We ran r²SCAN+rVV10 with HSE06 band edges on a substitutional C impurity at the Sb site in trigonal Mg3Sb2 (in the growth environment that most promotes this defect) and found that its formation energy for E_F in the middle of the band gap is 1.63 eV.
We ran DFT (r2SCAN) on rhombohedral Ba6PdPt2Au in #146 (remark: metallic, and in good metals electrons carry most of the heat) and found that its Pugh's ductility index (B/G) is 2.46, its longitudinal wave velocity is 2.51 km s⁻¹, its sound velocity v_T (shear mode) is 1.29 km s⁻¹, its average acoustic velocity is 1.44 km s⁻¹, its θ_D is 125 K and its minimum lattice thermal conductivity κ_min is 0.24 W/(m K).